Q: What does HISS+SOC give for Pb2SeTe [R-3m]?
A: The cell volume V (hexagonal axes) is 753.2 Å³ and the number of formula units Z is 6.